First-principles data

compound	space group	case	method	remark	result
SrHfGeO5	#15	hole-type charge carriers	HSE06+SOC	-	thermopower at 900 K for a doping level of 1e+18 cm⁻³ 780 uV/K; thermopower at 900 K for a doping level of 1e+19 cm⁻³ 581 uV/K; thermopower at 900 K for a doping level of 1e+20 cm⁻³ 383 uV/K; thermopower at 900 K for a doping level of 1e+21 cm⁻³ 186 uV/K
3R-WS2	#160	hole-type charge carriers	HSE06+SOC	-	thermopower at 900 K for a doping level of 1e+18 cm⁻³ 580 uV/K; thermopower at 900 K for a doping level of 1e+19 cm⁻³ 383 uV/K; thermopower at 900 K for a doping level of 1e+20 cm⁻³ 198 uV/K; thermopower at 900 K for a doping level of 1e+21 cm⁻³ 86 uV/K
zircon-type ScPO4	#141	hole-type charge carriers	HSE06+SOC	-	thermopower at 900 K for a doping level of 1e+18 cm⁻³ 828 uV/K; thermopower at 900 K for a doping level of 1e+19 cm⁻³ 630 uV/K; thermopower at 900 K for a doping level of 1e+20 cm⁻³ 433 uV/K; thermopower at 900 K for a doping level of 1e+21 cm⁻³ 248 uV/K
Sr2VN3	#64	n-type carriers	HSE06+SOC	-	thermopower at 900 K for a doping level of 1e+18 cm⁻³ -650 uV/K; thermopower at 900 K for a doping level of 1e+19 cm⁻³ -452 uV/K; thermopower at 900 K for a doping level of 1e+20 cm⁻³ -259 uV/K; thermopower at 900 K for a doping level of 1e+21 cm⁻³ -94 uV/K
double perovskite Cs2KBiF6	-	n-type carriers	HSE06+SOC	The electrons are so heavy that they may hop rather than move in bands, which the calculation assumes	thermopower at 900 K for a doping level of 1e+18 cm⁻³ -784 uV/K; thermopower at 900 K for a doping level of 1e+19 cm⁻³ -586 uV/K; thermopower at 900 K for a doping level of 1e+20 cm⁻³ -386 uV/K; thermopower at 900 K for a doping level of 1e+21 cm⁻³ -180 uV/K
ordered AlAs0.5P0.5	#122	n-type carriers	HSE06+SOC	-	thermopower at 900 K for a doping level of 1e+18 cm⁻³ -601 uV/K; thermopower at 900 K for a doping level of 1e+19 cm⁻³ -403 uV/K; thermopower at 900 K for a doping level of 1e+20 cm⁻³ -214 uV/K; thermopower at 900 K for a doping level of 1e+21 cm⁻³ -73 uV/K
ordered Hg0.5Cd0.5S	#160	n-type carriers	HSE06+SOC	-	thermopower at 900 K for a doping level of 1e+18 cm⁻³ -364 uV/K; thermopower at 900 K for a doping level of 1e+19 cm⁻³ -182 uV/K; thermopower at 900 K for a doping level of 1e+20 cm⁻³ -65 uV/K
SnTaNbO6	#8	hole-type charge carriers	HSE06+SOC	-	thermopower at 900 K for a doping level of 1e+18 cm⁻³ 790 uV/K; thermopower at 900 K for a doping level of 1e+19 cm⁻³ 592 uV/K; thermopower at 900 K for a doping level of 1e+20 cm⁻³ 393 uV/K; thermopower at 900 K for a doping level of 1e+21 cm⁻³ 197 uV/K
fluorite CdF2	-	n-type carriers	HSE06+SOC	-	thermopower at 900 K for a doping level of 1e+18 cm⁻³ -524 uV/K; thermopower at 900 K for a doping level of 1e+19 cm⁻³ -328 uV/K; thermopower at 900 K for a doping level of 1e+20 cm⁻³ -147 uV/K
perovskite CaZrS3	Pnma	electrons	r2SCAN+SOC	-	thermopower at 900 K for a doping level of 1e+18 cm⁻³ -726 uV/K; thermopower at 900 K for a doping level of 1e+19 cm⁻³ -528 uV/K; thermopower at 900 K for a doping level of 1e+20 cm⁻³ -331 uV/K; thermopower at 900 K for a doping level of 1e+21 cm⁻³ -139 uV/K
RhSbS4	#12	n-type carriers	HSE06+SOC	-	thermopower at 900 K for a doping level of 1e+18 cm⁻³ -745 uV/K; thermopower at 900 K for a doping level of 1e+19 cm⁻³ -547 uV/K; thermopower at 900 K for a doping level of 1e+20 cm⁻³ -349 uV/K; thermopower at 900 K for a doping level of 1e+21 cm⁻³ -154 uV/K
Bi2(CO3)3	I213	electrons	HSE06+SOC	-	thermopower at 900 K for a doping level of 1e+18 cm⁻³ -751 uV/K; thermopower at 900 K for a doping level of 1e+19 cm⁻³ -552 uV/K; thermopower at 900 K for a doping level of 1e+20 cm⁻³ -354 uV/K; thermopower at 900 K for a doping level of 1e+21 cm⁻³ -161 uV/K
MoO3	#7	n-type carriers	r2SCAN+SOC	-	thermopower at 900 K for a doping level of 1e+18 cm⁻³ -810 uV/K; thermopower at 900 K for a doping level of 1e+19 cm⁻³ -612 uV/K; thermopower at 900 K for a doping level of 1e+20 cm⁻³ -414 uV/K; thermopower at 900 K for a doping level of 1e+21 cm⁻³ -219 uV/K
ordered SnTe0.25S0.75	#6	hole-type charge carriers	HSE06+SOC	-	thermopower at 900 K for a doping level of 1e+18 cm⁻³ 189 uV/K; thermopower at 900 K for a doping level of 1e+19 cm⁻³ 343 uV/K; thermopower at 900 K for a doping level of 1e+20 cm⁻³ 164 uV/K
K(NH3)2NH2	#20	n-type carriers	HSE06+SOC	-	thermopower at 900 K for a doping level of 1e+18 cm⁻³ -542 uV/K; thermopower at 900 K for a doping level of 1e+19 cm⁻³ -345 uV/K; thermopower at 900 K for a doping level of 1e+20 cm⁻³ -162 uV/K
CdI2-type SiS2	#164	n-type carriers	r2SCAN+SOC	-	thermopower at 900 K for a doping level of 1e+18 cm⁻³ -706 uV/K; thermopower at 900 K for a doping level of 1e+19 cm⁻³ -508 uV/K; thermopower at 900 K for a doping level of 1e+20 cm⁻³ -310 uV/K; thermopower at 900 K for a doping level of 1e+21 cm⁻³ -121 uV/K
La3WO6(BO3)	#173	n-type carriers	HSE06+SOC	-	thermopower at 900 K for a doping level of 1e+18 cm⁻³ -756 uV/K; thermopower at 900 K for a doping level of 1e+19 cm⁻³ -557 uV/K; thermopower at 900 K for a doping level of 1e+20 cm⁻³ -358 uV/K; thermopower at 900 K for a doping level of 1e+21 cm⁻³ -158 uV/K
HfS2	#166	hole-type charge carriers	r2SCAN+SOC	The undoped crystal's own electrons and holes change the coefficient by 10 μV/K or more up to 10¹⁸ per cm³ at 900 K, and the second set's often at heavier doping and lower temperature too. Those values hang on the gap, and on giving electrons and holes the same relaxation time. r2SCAN usually makes a gap too narrow. HSE06 gives these bands a gap of 1.75 eV	thermopower at 900 K for a doping level of 1e+18 cm⁻³ 695 uV/K; thermopower at 900 K for a doping level of 1e+19 cm⁻³ 529 uV/K; thermopower at 900 K for a doping level of 1e+20 cm⁻³ 332 uV/K; thermopower at 900 K for a doping level of 1e+21 cm⁻³ 146 uV/K
Sr2LaTaN4	#31	n-type carriers	HSE06+SOC	-	thermopower at 900 K for a doping level of 1e+18 cm⁻³ -662 uV/K; thermopower at 900 K for a doping level of 1e+19 cm⁻³ -464 uV/K; thermopower at 900 K for a doping level of 1e+20 cm⁻³ -270 uV/K; thermopower at 900 K for a doping level of 1e+21 cm⁻³ -99 uV/K
Mg2TeO5	C2/c	electrons	r2SCAN+SOC	-	thermopower at 900 K for a doping level of 1e+18 cm⁻³ -542 uV/K; thermopower at 900 K for a doping level of 1e+19 cm⁻³ -345 uV/K; thermopower at 900 K for a doping level of 1e+20 cm⁻³ -163 uV/K
BaSrMgTeO6	#216	n-type carriers	HSE06+SOC	-	thermopower at 900 K for a doping level of 1e+18 cm⁻³ -510 uV/K; thermopower at 900 K for a doping level of 1e+19 cm⁻³ -314 uV/K; thermopower at 900 K for a doping level of 1e+20 cm⁻³ -137 uV/K
CoAsS	Pca21	holes	HSE06+SOC	-	thermopower at 900 K for a doping level of 1e+18 cm⁻³ 744 uV/K; thermopower at 900 K for a doping level of 1e+19 cm⁻³ 545 uV/K; thermopower at 900 K for a doping level of 1e+20 cm⁻³ 349 uV/K; thermopower at 900 K for a doping level of 1e+21 cm⁻³ 164 uV/K
NaSCN·2H2O	#15	hole-type charge carriers	r2SCAN+SOC	-	thermopower at 900 K for a doping level of 1e+18 cm⁻³ 772 uV/K; thermopower at 900 K for a doping level of 1e+19 cm⁻³ 573 uV/K; thermopower at 900 K for a doping level of 1e+20 cm⁻³ 375 uV/K; thermopower at 900 K for a doping level of 1e+21 cm⁻³ 179 uV/K
Ag3O	P-31m	holes	r2SCAN+SOC	The undoped crystal's own electrons and holes change the coefficient by 10 μV/K or more up to 10²¹ per cm³ at 300 K, up to 10²¹ at 600 K and up to 10²¹ at 900 K, and the second set's often at heavier doping and lower temperature too. Those values, of which some even have their sign reversed, hang on the overlap, and on giving electrons and holes the same relaxation time. r2SCAN can close a real gap. HSE06 gives these bands no gap	thermopower at 900 K for a doping level of 1e+18 cm⁻³ -19 uV/K; thermopower at 900 K for a doping level of 1e+19 cm⁻³ -18 uV/K; thermopower at 900 K for a doping level of 1e+20 cm⁻³ -16 uV/K; thermopower at 900 K for a doping level of 1e+21 cm⁻³ 6 uV/K
Y2GeNbN5	#36	n-type carriers	r2SCAN+SOC	The undoped crystal's own electrons and holes change the coefficient by 10 μV/K or more up to 10¹⁸ per cm³ at 600 K and up to 10¹⁹ at 900 K, and the second set's often at heavier doping and lower temperature too. Those values hang on the gap, and on giving electrons and holes the same relaxation time. r2SCAN usually makes a gap too narrow. HSE06 gives these bands a gap of 1.09 eV	thermopower at 900 K for a doping level of 1e+18 cm⁻³ -245 uV/K; thermopower at 900 K for a doping level of 1e+19 cm⁻³ -357 uV/K; thermopower at 900 K for a doping level of 1e+20 cm⁻³ -201 uV/K; thermopower at 900 K for a doping level of 1e+21 cm⁻³ -58 uV/K
LaSiBO5	#144	n-type carriers	r2SCAN+SOC	The electrons are so heavy that they may hop rather than move in bands, which the calculation assumes	thermopower at 900 K for a doping level of 1e+18 cm⁻³ -942 uV/K; thermopower at 900 K for a doping level of 1e+19 cm⁻³ -743 uV/K; thermopower at 900 K for a doping level of 1e+20 cm⁻³ -545 uV/K; thermopower at 900 K for a doping level of 1e+21 cm⁻³ -346 uV/K
MgSn2O3	#62	hole-type charge carriers	r2SCAN+SOC	-	thermopower at 900 K for a doping level of 1e+18 cm⁻³ 619 uV/K; thermopower at 900 K for a doping level of 1e+19 cm⁻³ 424 uV/K; thermopower at 900 K for a doping level of 1e+20 cm⁻³ 229 uV/K; thermopower at 900 K for a doping level of 1e+21 cm⁻³ 71 uV/K
Ba3Ag2S4	#12	hole-type charge carriers	r2SCAN+SOC	-	thermopower at 900 K for a doping level of 1e+18 cm⁻³ 761 uV/K; thermopower at 900 K for a doping level of 1e+19 cm⁻³ 563 uV/K; thermopower at 900 K for a doping level of 1e+20 cm⁻³ 366 uV/K; thermopower at 900 K for a doping level of 1e+21 cm⁻³ 183 uV/K
Mg3Ta6O11	#164	hole-type charge carriers	HSE06+SOC	-	thermopower at 900 K for a doping level of 1e+18 cm⁻³ 546 uV/K; thermopower at 900 K for a doping level of 1e+19 cm⁻³ 513 uV/K; thermopower at 900 K for a doping level of 1e+20 cm⁻³ 319 uV/K; thermopower at 900 K for a doping level of 1e+21 cm⁻³ 141 uV/K
Cu2InGaTe4	#121	hole-type charge carriers	r2SCAN+SOC	The undoped crystal's own electrons and holes change the coefficient by 10 μV/K or more up to 10¹⁸ per cm³ at 300 K, up to 10¹⁹ at 600 K and up to 10²⁰ at 900 K, and the second set's often at heavier doping and lower temperature too. Those values, of which some even have their sign reversed, hang on the gap, and on giving electrons and holes the same relaxation time. r2SCAN usually makes a gap too narrow. HSE06 gives these bands a gap of 0.62 eV	thermopower at 900 K for a doping level of 1e+18 cm⁻³ -83 uV/K; thermopower at 900 K for a doping level of 1e+19 cm⁻³ -26 uV/K; thermopower at 900 K for a doping level of 1e+20 cm⁻³ 185 uV/K; thermopower at 900 K for a doping level of 1e+21 cm⁻³ 99 uV/K
Sr3GeO	#74	hole-type charge carriers	HSE06+SOC	-	thermopower at 900 K for a doping level of 1e+18 cm⁻³ 222 uV/K; thermopower at 900 K for a doping level of 1e+19 cm⁻³ 349 uV/K; thermopower at 900 K for a doping level of 1e+20 cm⁻³ 189 uV/K; thermopower at 900 K for a doping level of 1e+21 cm⁻³ 76 uV/K
Cu3TaTe2Se2	#35	hole-type charge carriers	HSE06+SOC	-	thermopower at 900 K for a doping level of 1e+18 cm⁻³ 572 uV/K; thermopower at 900 K for a doping level of 1e+19 cm⁻³ 377 uV/K; thermopower at 900 K for a doping level of 1e+20 cm⁻³ 206 uV/K; thermopower at 900 K for a doping level of 1e+21 cm⁻³ 112 uV/K